- Sc2Ru3Co (R-3m): DFT-PBEsol net magnetic moment 0.50 μB per formula unit
- BaSrBe2O(BO3)2 (P312): r2SCAN+rVV10 net magnetic moment 0.00 μB per formula unit
- ScBeB (P63/mmc): DFT (r2SCAN) net magnetic moment 0.00 μB per formula unit
- ilmenite NaBiO3 (R-3): r2SCANh net magnetic moment 0.00 μB per formula unit
- SrSiH6 (R-3): r2SCAN+rVV10 net magnetic moment 0.00 μB per formula unit
- Ba2MgFeO6 (Fm-3m): DFT (r2SCAN) net magnetic moment 4.0 μB per formula unit
- Sr3BiO6 (P21/c): DFT (r2SCAN) net magnetic moment 1.0 μB per formula unit
- BaLaFeSnO6 (Pc): DFT-PBEsol (remark: not the ground state) net magnetic moment 5.0 μB per formula unit
- PrCr2Si2C (P4/mmm): DFT (r2SCAN) (remark: 4f moments left out) net magnetic moment 0.00 μB per formula unit
- zinc-blende copper monobromide: vdW-DF-cx net magnetic moment 0.00 μB per formula unit
- molybdenum mononitride (R3m): DFT (r2SCAN) net magnetic moment 0.00 μB per formula unit
- Na2Ge2Se5 (Cmcm): r2SCAN+rVV10 net magnetic moment 0.00 μB per formula unit
- ThRu3Si2 (P6/mmm): DFT (r2SCAN) net magnetic moment 0.00 μB per formula unit
- Gd3Co13Ni2 (P6/mmm): DFT (r2SCAN) net magnetic moment 0.03 μB per formula unit
- RuFeCoGa (P42/mmc): v2-sregTM (remark: another spin order may be lower) net magnetic moment 4.28 μB per formula unit
- La2RuAlO6 (P4/mmm): revPBE (remark: doubtful; another spin order may be lower) net magnetic moment 0.68 μB per formula unit